Computed values

[r2SCAN] rhombohedral intermetallic Sr2Mg15In2 (R-3m): density of states at the Fermi level = 0.32 per eV per atom
[r2SCAN] BaAuZn11 (C2/m): density of states at the Fermi level = 0.32 per eV per atom
[r2SCAN] orthorhombic intermetallic Pd3Zn5 (Cmmm): density of states at the Fermi level = 0.33 per eV per atom
[r2SCAN] cubic intermetallic ZrRuIrGa (F-43m): density of states at the Fermi level = 0.034 per eV per atom